Simulation summary

Pb2B2O5 (space group P1, No. 1), lead monovacancy, 1a position with (x, y, z) = (0.57, 0.95, 0.86) by r2SCAN with HSE06 band edges (remark: further charges may be stable) => transition level above valence band (-1/-2) 1.41 eV, transition level below conduction band (-1/-2) 2.36 eV
Sc6TeO12 (space group R-3, No. 148), oxygen self-interstitial by HSE => transition level above valence band (+2/+1) 0.60 eV, transition level below conduction band (+2/+1) 4.80 eV, transition level above valence band (+1/0) 1.22 eV, transition level below conduction band (+1/0) 4.18 eV, transition level above valence band (0/-2) 2.71 eV, transition level below conduction band (0/-2) 2.70 eV
glassy Te33.33O66.67, silicon substitutional on tellurium, site-averaged by HSE (remark: this method failed its lab check; a learned potential made the glass; the carrier often lies away from the defect) => transition level above valence band (+1/0) 0.64 eV, transition level below conduction band (+1/0) 3.28 eV, transition level above valence band (0/-1) 2.97 eV, transition level below conduction band (0/-1) 0.95 eV, transition level above valence band (-1/-2) 2.10 eV, transition level below conduction band (-1/-2) 1.82 eV
Zn2TeSe (space group R3m, No. 160), tellurium on the zinc site, 3a position with (x, y, z) = (0, 0, 0) by r2SCAN+rVV10 with HSE06 band edges => transition level above valence band (-1/-2) 1.14 eV, transition level below conduction band (-1/-2) 0.41 eV
Sc3InS6 (space group R3), S vacancy, site 9b at 0.0 0.69 0.6 by r2SCAN with HSE06 band edges (remark: further charges may be stable) => transition level above valence band (+2/0) 1.66 eV, transition level below conduction band (+2/0) 0.74 eV